First-principles data

K₂PuCl₄F₂ in #2 was studied in r2SCAN+U, where its average Bader charge of K equals 0.89 e, its average Bader charge of Pu equals 2.48 e, its average Bader charge of Cl equals -0.70 e and its average Bader charge of F equals -0.73 e.
ordered Hf₀.₅Zr₁.₅CS in #156 was studied in r2SCAN meta-GGA, where its electronic DOS at the Fermi energy equals 0.17 per eV per atom.
Within r2SCAN+U, NiPd₂F₆ in #61 is found to have a maximum magnetic moment on an individual atom of 1.73 Bohr magnetons, a spontaneous magnetization of 0.00 T and an energy advantage of parallel spin alignment over the best alternative arrangement of -56 meV per magnetic atom.
MgAlO(BO₃) in #62 was studied in r2SCAN meta-GGA (remark: without LO-TO splitting), where its highest Γ-point phonon frequency equals 1499 1/cm.
Within r2SCAN meta-GGA, NaCuMgF₆ in #149 is found to have a Cu 3d electron count per atom (filled states) of 8.7, a copper 3d band centre (filled states only, valence band top at zero) of -3.03 eV, a F 2p electron count per atom (filled states) of 5.7 and a fluorine 2p band centre (filled states only, valence band top at zero) of -1.82 eV.
C₁₄H₂₂N₂NiO₄S₄ in #2 was studied in r2SCAN+rVV10, where its shortest N–H distance equals 1.03 Å, its shortest H–C distance equals 1.09 Å, its shortest C–O distance equals 1.23 Å, its shortest C–S distance equals 1.72 Å and its shortest Ni–S distance equals 2.16 Å.
Within Boltzmann equation in PET-MAD, on a structure that the potential relaxed and DFT didn't, BeSe (beryllium selenide) in #216 (temperature: 300) is found to have a mean lattice thermal conductivity κ_L at 300 K (BTE, machine learning potential) of 103.67 W/(m·K), a lattice thermal conductivity along the most conductive direction at 300 K from the Boltzmann transport equation with a machine-learned potential of 103.67 W/(m·K), a Boltzmann-transport lattice thermal conductivity κ_l along the poorest-conducting direction at 300 K from a machine-learned force field of 103.67 W/(m·K), a ratio of maximum to minimum directional lattice thermal conductivity at 300 K from the Boltzmann transport equation with a machine learning interatomic potential of 1.00, an average isotopically pure lattice thermal conductivity at 300 K (BTE, machine-learning potential) of 242.93 W/(m·K) and a mean frequency-normalised phonon linewidth at 300 K from MLIP-based Boltzmann transport of 0.18 %.
Y₂AlTeSeBr₃Cl₂ in #27 was studied in r2SCAN meta-GGA, where its modulus of elasticity in shear equals 5 GPa and its Young's modulus E equals 14 GPa.